Task: estimate the r2SCAN+rVV10 result for KTe8V5 [C2/m].
Answer: unscreened plasma frequency 0.70 eV, rms electron group velocity at EF 1.10 ×10⁵ m/s, product of resistivity and mean free path 142 ×10⁻¹⁶ Ω m², smallest principal plasma frequency 0.58 eV, ωp,max 0.76 eV and ρ0λ along the best axis 120 ×10⁻¹⁶ Ω m²

Q: What does r2SCAN+U+rVV10 give for Cs3CdMn2Cl9 [P-3m1]?
A: The average Cs Bader charge is 0.87 e, the average Cd Bader charge is 1.24 e, the average Mn Bader charge is 1.47 e and the average Cl Bader charge is -0.76 e.

Q: What does hybrid DFT (HSE06) give for copper chromium diselenide [R3m] (at 10 GPa)?
A: The minimum optical phonon frequency ω_min at the Γ point (imaginary modes negative) is 90.34 1/cm.

Q: What does DFT (r2SCAN) give for Ag3Sr2Zn2 [C2/m]?
A: The strontium 4d density of states at the Fermi energy per eV per strontium atom is 0.70, the silver 4d density of states at the Fermi energy per eV per silver atom is 0.036 and the zinc 3d density of states at the Fermi energy per eV per zinc atom is 0.006.

Task: estimate the r2SCAN+rVV10 result for gallium monosulfide [C2/m].
Answer: m*_DOS,h 2.4 m_0, effective density of states for holes at T = 300 K 9.2e+19 cm^-3 and splitting of the top two valence bands 0.01 eV

Q: What does DFT (r2SCAN) give for C3TaTi2 [Pnma]?
A: The elastic stiffness C44 is 209 GPa, the elastic stiffness C55 is 239 GPa and the elastic stiffness C66 is 210 GPa.

Q: What does r2SCAN+rVV10 give for WTe3O9 [P1]?
A: The ΔEf is -1.46 eV/atom.

Q: What does DFT (r2SCAN) give for GaMg3Pt12 [P4/mmm]?
A: The L* value is 84, the a* value is -4, the b* value is 0.00 and the colour coordinate C* (CIELAB) is 4.

Task: estimate the hybrid DFT (HSE06) result for Bi3In3Pd [I4mm].
Answer: volume 26.5 Å³/atom

Task: estimate the r2SCAN+rVV10 result for La4SbSe2Te [Imma].
Answer: absorptive part ε2 of the interband dielectric function averaged from 800 to 2500 nm 9.3

Q: What does hybrid DFT (HSE06) give for Ba2FeO6Ru [I4/mmm]?
A: The calculated energy band gap is 1.37 eV.

Q: What does vdW-DF3-opt2 give for K5H4Cl [R-3m] (remark: doubtful)?
A: The electron band mass is 0.52 m_0.

Task: estimate the DFT (r2SCAN) result for Hf2N4TaZr [P2/m].
Answer: elastic stiffness C46 66.3 GPa

Q: What does r2SCAN + SOC give for negative charge carriers (e⁻) in C18H26K2N2O4S4 [P-1]?
A: The thermoelectric power at 600 K and a carrier density of 1e+18 cm⁻³ is -730 μV/K, the thermoelectric power at 600 K and a carrier density of 1e+19 cm⁻³ is -532 μV/K, the thermoelectric power at 600 K and a carrier density of 1e+20 cm⁻³ is -333 μV/K and the thermoelectric power at 600 K and a carrier density of 1e+21 cm⁻³ is -130 μV/K.

Task: estimate the r2SCAN+U result for CrFeO6Sr2 [P1].
Answer: me* at 16° from a 1.4 m_0, me* at 18° from the (010) plane normal 3.7 m_0 and electron effective mass along a direction 26° from [01−1] 9.9 m_0

Task: estimate the DFT (r2SCAN) result for Ca3RhSn3 [C2/m].
Answer: electric field gradient Vzz at Rh -4.38 ×10²¹ V/m² and EFG asymmetry (Rh) 0.95